{"formula": "AuAgCa", "sg": "C2/m", "xc": "DFT (r2SCAN)", "Drude plasma energy ħΩ_p [eV]": 4.97, "rms band velocity at the Fermi level [×10⁵ m/s]": 8.27, "ρ·λ [×10⁻¹⁶ Ω m²]": 17.2, "lowest Drude plasma frequency [eV]": 4.29, "ħω_p (max) [eV]": 5.34, "ρλ along the most favorable axis [×10⁻¹⁶ Ω m²]": 14.5}
{"formula": "CoBiSr2O6", "sg": "I4/m", "xc": "r²SCAN+U", "E above hull [meV per atom]": 36, "calculated density [g/cm^3]": 6.80, "formation energy E_f calculated with spin–orbit coupling (SOC) [eV/atom]": -1.961}
{"formula": "Ga6Sr5O14", "sg": "P2_1/c", "case": "oxygen self-interstitial (O_i), growth conditions most conducive to defect formation", "xc": "r²SCAN with HSE06 band edges", "defect formation energy with E_F halfway between the VBM and CBM [eV]": 2.02}
{"formula": "C6H6ClNO2", "sg": "P2_1/m", "xc": "r²SCAN+rVV10", "energy spacing of the two uppermost valence bands [eV]": 0.00}
{"formula": "Ga6Fe6Y", "sg": "Immm", "xc": "DFT (r2SCAN)", "average Bader volume per Y atom [Å^3]": 14.3, "average Bader volume per Fe atom [Å^3]": 12.8, "average Bader volume per Ga atom [Å^3]": 15.6}
{"formula": "amorphous Nb-Ga-Ti-O (cation ratio Nb:Ga:Ti = 78:15:7)", "xc": "r²SCAN+rVV10", "remark": "a learned potential made the glass; the cells have voids", "average Ga Born effective charge Z* [e]": 3.60, "average Nb Born effective charge Z* [e]": 6.15, "average O Born effective charge Z* [e]": -2.46, "average Ti Born effective charge Z* [e]": 4.95}
{"formula": "Cs4KH5", "sg": "R-3m", "xc": "PET-OMAD-S (machine-learned potential)", "single-crystal elastic constant C44 [GPa]": 9.19, "Poisson's ratio from the Hill-averaged bulk and shear moduli": 0.200, "longitudinal wave velocity of the polycrystalline aggregate [km s⁻¹]": 2.399, "aggregate shear-wave velocity V_S [km s⁻¹]": 1.468, "Debye temperature derived from elastic moduli [K]": 157.8}
{"formula": "In0.625Al0.375As/In0.0625Ga0.9375As0.75Sb0.25 on In0.40625Ga0.59375As(001)", "xc": "HSE06+SOC", "conduction band offset E_c(In0.0625Ga0.9375As0.75Sb0.25) − E_c(In0.625Al0.375As) [eV]": -0.0805, "valence band offset E_v(In0.625Al0.375As) − E_v(In0.0625Ga0.9375As0.75Sb0.25) [eV]": -0.383, "calculated energy gap of In0.625Al0.375As [eV]": 1.17, "calculated energy gap of In0.0625Ga0.9375As0.75Sb0.25 [eV]": 0.703}
{"formula": "Pt4Y3Ge2", "sg": "C2/m", "xc": "DFT (r2SCAN)", "germanium electric field gradient (V_zz) [×10²¹ V/m²]": 12.8, "electric field gradient asymmetry η at the germanium nucleus": 0.24, "magnitude of the Ge quadrupole coupling constant [MHz]": 60.6, "maximum germanium nuclear quadrupole resonance (NQR) frequency [MHz]": 10.0}
{"formula": "Ca6N3Br2Cl", "sg": "P-3m1", "xc": "DFT (r2SCAN)", "B/G ratio": 1.51, "longitudinal sound velocity [km s⁻¹]": 5.94, "transverse sound velocity [km s⁻¹]": 3.52, "average sound speed v_avg [km s⁻¹]": 3.90, "Debye temperature (Θ_D) [K]": 429, "minimum lattice thermal conductivity κ_min [W/mK]": 0.99}
{"formula": "MnSr3O5", "sg": "P4/nmm", "xc": "r²SCAN+U", "V/N [A^3/atom]": 13.9}
{"formula": "O2Zn2F5", "sg": "Cmmm", "xc": "DFT (r2SCAN)", "second-order elastic constant C44 [GPa]": 22.4, "second-order elastic constant C55 [GPa]": 25.2, "second-order elastic constant C66 [GPa]": 19.7}
{"formula": "MnS2", "sg": "P-3m1", "lab value": "MnS2 (pyrite, Pa-3): ordered moment 5 μB (for Mn)", "xc": "DFT (r2SCAN)", "maximum atom-resolved spin moment [μB]": 3.098}
{"formula": "RuCu2O5", "sg": "C2/m", "xc": "DFT (r2SCAN)", "remark": "has imaginary modes; without LO-TO splitting", "highest-frequency Γ mode without LO–TO splitting [cm⁻¹]": 832}
{"formula": "Pd2FeTi", "sg": "I4/mmm", "xc": "PET-OMat-S (machine-learned potential)", "minimum optical phonon frequency ω_min at the Γ point (imaginary modes negative) [cm⁻¹]": 108.7}
{"formula": "BaYb2Se4", "sg": "Pnma", "xc": "r²SCAN+rVV10", "net magnetic moment μ [μB/atom]": 0.00}